Computed values

Calculations on the (010) surface of TaVGe (Pnma) (5.1 Å film) with PBEsol+DMFT yield an electronic heat capacity coefficient γ of 26.031 mJ/(mol K²).
With DFT-r2SCAN, we obtain for WPt9In2 (#123) an energy above hull of 0.0 meV/atom, a cohesive energy of 5.72 eV/atom, a states at Fermi level of 0.40 per eV per atom, an unenhanced Sommerfeld coefficient of 11.3 mJ/(mol K²), a density of 18.88 g/cm³ and a formation energy with spin-orbit coupling of -0.367 eV/atom.
With DFT-r2SCAN, we obtain for HfZr2Ni2Rh2As4 (#6) an energy above hull of 73 meV/atom, a cohesive energy of 5.38 eV/atom, a states at Fermi level of 0.68 per eV per atom, an unenhanced Sommerfeld coefficient of 17.5 mJ/(mol K²), a density of 8.88 g/cm³ and a formation energy with spin-orbit coupling of -0.883 eV/atom.
With r²SCAN+rVV10, we obtain for amorphous Zr0.32Ta0.27Al0.26Hf0.15O2 (remark: a learned potential made the glass) a vibrational entropy at 300 K of 2.19 k_B per atom and a zero-point energy of 74.6 meV/atom.
With DFT-r2SCAN, we obtain for BaIr4In6 (#121) an energy above hull of 44 meV/atom, a cohesive energy of 4.39 eV/atom, a states at Fermi level of 0.64 per eV per atom, an unenhanced Sommerfeld coefficient of 16.5 mJ/(mol K²), a density of 10.71 g/cm³ and a formation energy with spin-orbit coupling of -0.304 eV/atom.
With DFT-r2SCAN, we obtain for Ag3Sn alloyed with Pt at 9 of 18 Ag positions and Sb at 2 of 6 Sn positions (remark: it fails the test of stability) a volume change on forming from the elements of -5.70 %, a heat of formation of -0.199 eV/atom and an energy above competing phases of 0.12 eV/atom.
Calculations on IrIn3F (#65) with r²SCAN+rVV10 yield an energy above hull of 131 meV/atom, a cohesive energy of 4.11 eV/atom, a states at Fermi level of 0.29 per eV per atom, an unenhanced Sommerfeld coefficient of 3.45 mJ/(mol K²), a density of 6.98 g/cm³ and a formation energy with spin-orbit coupling of -0.813 eV/atom.
Calculations on Be3SiO5 (#4) with harmonic phonons in HSE06 (as a correction to r²SCAN's) yield a vibrational entropy at 298 K by HSE06 of 76.5 J/(mol K), a harmonic heat capacity at 298 K by HSE06 of 120.6 J/(mol K), a ratio of the lowest phonon gap's upper edge to its lower (1 if there is no gap) by HSE06 of 1, a highest phonon at Γ without the LO shift by HSE06 of 1130 cm⁻¹, a most imaginary phonon (negative, or 0 if there is none) by HSE06 of 0 cm⁻¹ and a lowest optical phonon at Γ (negative if imaginary) by HSE06 of 138 cm⁻¹.
With DFT-r2SCAN, we obtain for La3Co2Ga2N3 (#139) an energy above hull of 72 meV/atom, a cohesive energy of 5.07 eV/atom, a states at Fermi level of 0.39 per eV per atom, an unenhanced Sommerfeld coefficient of 9.2 mJ/(mol K²) and a density of 7.09 g/cm³.
With r²SCAN+rVV10, we obtain for Ba2Ag2Br (R-3m) an energy above hull of 12 meV/atom, a cohesive energy of 3.38 eV/atom, a states at Fermi level of 0.70 per eV per atom, an unenhanced Sommerfeld coefficient of 8.30 mJ/(mol K²) and a density of 5.62 g/cm³.
With DFT-r2SCAN, we obtain for Ba3Pt4Ge4 (#71) an energy above hull of 111 meV/atom, a cohesive energy of 4.86 eV/atom, a states at Fermi level of 0.50 per eV per atom, an unenhanced Sommerfeld coefficient of 13.1 mJ/(mol K²), a density of 9.44 g/cm³ and a formation energy with spin-orbit coupling of -0.805 eV/atom.
With DFT-r2SCAN, we obtain for MgHf4Zr5 (P4/mmm) an energy above hull of 73 meV/atom, a cohesive energy of 5.51 eV/atom, a states at Fermi level of 1.16 per eV per atom, an unenhanced Sommerfeld coefficient of 27.4 mJ/(mol K²), a density of 8.64 g/cm³ and a formation energy with spin-orbit coupling of 0.046 eV/atom.
With DFT-r2SCAN, we obtain for BaTiTeO6 (#149) an isochoric heat capacity (50 K) of 34.2 J/(mol K), an isochoric heat capacity (100 K) of 72.0 J/(mol K), an isochoric heat capacity (200 K) of 131.4 J/(mol K), an isochoric heat capacity (298 K) of 167.4 J/(mol K), an isochoric heat capacity (600 K) of 206.1 J/(mol K) and an isochoric heat capacity (1000 K) of 217.8 J/(mol K).
Calculations on ZnTaNbO6 (#18) with DFT-r2SCAN yield an isochoric heat capacity (50 K) of 23.4 J/(mol K), an isochoric heat capacity (100 K) of 69.3 J/(mol K), an isochoric heat capacity (200 K) of 134.1 J/(mol K), an isochoric heat capacity (298 K) of 169.2 J/(mol K), an isochoric heat capacity (600 K) of 207.0 J/(mol K) and an isochoric heat capacity (1000 K) of 217.8 J/(mol K).
Calculations on Np2Rh3Ir3 (#47) with DFT-r2SCAN yield an energy above hull of 10 meV/atom, a cohesive energy of 6.35 eV/atom, a states at Fermi level of 0.92 per eV per atom, an unenhanced Sommerfeld coefficient of 17.36 mJ/(mol K²), a density of 17.23 g/cm³ and a formation energy with spin-orbit coupling of -0.562 eV/atom.
Calculations on Ca2IrNi3P4 (#115) (at 8 GPa) with PBEsol+DMFT yield an electronic heat capacity coefficient γ of 14.44 mJ/(mol K²).
With DFT-r2SCAN, we obtain for Eu2IrGa3 (#194) a vibrational entropy (50 K) of 34.2 J/(mol K), a vibrational entropy (100 K) of 98.4 J/(mol K), a vibrational entropy (200 K) of 189.0 J/(mol K), a vibrational entropy (298 K) of 245.4 J/(mol K), a vibrational entropy (600 K) of 348.6 J/(mol K) and a vibrational entropy (1000 K) of 424.8 J/(mol K).
Calculations on Mg3VO4 (#65) with r²SCAN+U yield a vibrational entropy (50 K) of 1.6 J/(mol K), a vibrational entropy (100 K) of 12.8 J/(mol K), a vibrational entropy (200 K) of 62.4 J/(mol K), a vibrational entropy (298 K) of 114.4 J/(mol K), a vibrational entropy (600 K) of 233.6 J/(mol K) and a vibrational entropy (1000 K) of 330.4 J/(mol K).
Calculations on Y3Mg2Zn2 (#12) with DFT-r2SCAN yield an energy above hull of 58 meV/atom, a cohesive energy of 2.90 eV/atom, a states at Fermi level of 0.81 per eV per atom, an unenhanced Sommerfeld coefficient of 13.44 mJ/(mol K²) and a density of 4.41 g/cm³.
Calculations on NbCoRuRh (#47) with DFT-r2SCAN yield an energy above hull of 55 meV/atom, a cohesive energy of 5.99 eV/atom, a states at Fermi level of 0.72 per eV per atom, an unenhanced Sommerfeld coefficient of 6.76 mJ/(mol K²) and a density of 10.65 g/cm³.
With DFT-r2SCAN, we obtain for CePt (#63) a cohesive energy of 6.03 eV/atom, a states at Fermi level of 1.84 per eV per atom, an unenhanced Sommerfeld coefficient of 8.66 mJ/(mol K²), a density of 11.54 g/cm³ and a formation energy with spin-orbit coupling of -1.184 eV/atom. When CePt (Cmcm) is measured, the Sommerfeld coefficient is 100 mJ/(mol K²) (CrB type, low-temperature value, magnetically ordered state) and the formation enthalpy is -207.6 kJ/mol, or -1.076 eV/atom (298 K, high temperature calorimetry).
Calculations on Ca2MnGeO6 (#14) with r²SCAN+U yield a vibrational entropy (50 K) of 5 J/(mol K), a vibrational entropy (100 K) of 30 J/(mol K), a vibrational entropy (200 K) of 103 J/(mol K), a vibrational entropy (298 K) of 171 J/(mol K), a vibrational entropy (600 K) of 321 J/(mol K) and a vibrational entropy (1000 K) of 442 J/(mol K).
Calculations on Mg4Zn2Ga5 (#10) with DFT-r2SCAN yield an energy above hull of 63 meV/atom, a cohesive energy of 2.28 eV/atom, a states at Fermi level of 0.32 per eV per atom, an unenhanced Sommerfeld coefficient of 8.1 mJ/(mol K²) and a density of 4.90 g/cm³.
Calculations on Nb3HfV2GeSi2 (#38) with PBEsol+DMFT yield an electronic heat capacity coefficient γ of 42.048 mJ/(mol K²).
Calculations on chromium dioxide (CrO2) (#62) with r²SCAN+U yield an energy above hull of 76 meV/atom, a states at Fermi level of 0.14 per eV per atom, an unenhanced Sommerfeld coefficient of 0.99 mJ/(mol K²) and a density of 4.47 g/cm³. When CrO2 (P42/mnm) is measured, the Sommerfeld coefficient is 2.499 mJ/(mol K²) (fit including T^3/2 magnon term, specific heat) and the density is 4.8 g/cm³ (powder).
With DFT-PBEsol, we obtain for AuAlS2 (#166) a heat capacity at constant pressure at 300 K of 87.40 J/(mol K), an entropy at 298.15 K of 119.20 J/(mol K), a long-wavelength refractive index (mean over directions) of 2.843 and a birefringence (extraordinary less ordinary index) of 0.363.
Calculations on RuAsSe (#14) with PET-OMAD-S (machine-learned potential) yield a lowest optical phonon at the zone centre (negative if imaginary) of 107.8 cm⁻¹, a mean linear thermal expansion coefficient at 300 K of 7.057 10⁻⁶/K, a mean Grüneisen parameter at 300 K of 1.370, a heat capacity at constant pressure at 300 K of 69.30 J/(mol K) and an entropy at 298.15 K of 82.14 J/(mol K).
With DFT-r2SCAN, we obtain for ScZr4P5 (#139) an energy above hull of 29 meV/atom, a cohesive energy of 5.93 eV/atom, a states at Fermi level of 0.41 per eV per atom, an unenhanced Sommerfeld coefficient of 9.8 mJ/(mol K²) and a density of 5.06 g/cm³.
Calculations on CdZnCo2F8 (Cmmm) with r²SCAN+U yield an isochoric heat capacity (50 K) of 54 J/(mol K), an isochoric heat capacity (100 K) of 133 J/(mol K), an isochoric heat capacity (200 K) of 224 J/(mol K), an isochoric heat capacity (298 K) of 259 J/(mol K), an isochoric heat capacity (600 K) of 288 J/(mol K) and an isochoric heat capacity (1000 K) of 295 J/(mol K).
Calculations on BaCuAs (#194) with r²SCAN+rVV10 yield an isochoric heat capacity (50 K) of 33.0 J/(mol K), an isochoric heat capacity (100 K) of 58.2 J/(mol K), an isochoric heat capacity (200 K) of 69.9 J/(mol K), an isochoric heat capacity (298 K) of 72.6 J/(mol K), an isochoric heat capacity (600 K) of 74.4 J/(mol K) and an isochoric heat capacity (1000 K) of 74.7 J/(mol K).
With DFT-r2SCAN, we obtain for InRh5S8 (#216) an energy above hull of 57 meV/atom, a cohesive energy of 4.39 eV/atom, a states at Fermi level of 0.11 per eV per atom, an unenhanced Sommerfeld coefficient of 3.6 mJ/(mol K²) and a density of 5.80 g/cm³.
With DFT-PBEsol, we obtain for InSiP (R3m) a lowest optical phonon at the zone centre (negative if imaginary) of 45.81 cm⁻¹, a mean linear thermal expansion coefficient at 300 K of 4.236 10⁻⁶/K, a mean Grüneisen parameter at 300 K of 0.592, a heat capacity at constant pressure at 300 K of 65.64 J/(mol K) and an entropy at 298.15 K of 83.43 J/(mol K).